| crystal | symmetry | functional | result |
|---|---|---|---|
| V2TaMoSi4 | Pmm2, #25 | DFT (PBEsol) | conventional cell volume (8 atoms) 111.6 Å³ |
| GeSi2N4 | Pm | PET-MAD-S 1.6 (machine-learned potential) | conventional cell volume 154.2 Å³; number of atoms in the cell 14 |
| KNaTe | F-43m | SCAN | conventional cell volume (Z = 4) 467.4 Å³ |
| Ca4Au | Pm-3m, #221 | PET-OMat-S (machine-learned potential) | conventional cell volume (Z = 1) 194.8 Å³ |
| InB3N4 | P-43m, #215 | GFN1-xTB (tight binding) | conventional cell volume (8 atoms) 65.61 Å³ |
| BiCuTe2 | P3m1, #156 | DFT (r2SCAN) | conventional cell volume 118.5 Å³; number of formula units Z 1 |
| LiNO2·H2O | P21/c, #14 | r2SCAN+rVV10 | conventional cell volume 273.6 Å³; number of formula units Z 4; volume per atom 9.770 Å³ |
| Ti2VC2N | C2/m, #12 | HSE03 | conventional cell volume (Z = 2) 112.0 Å³; volume per atom 9.334 Å³ |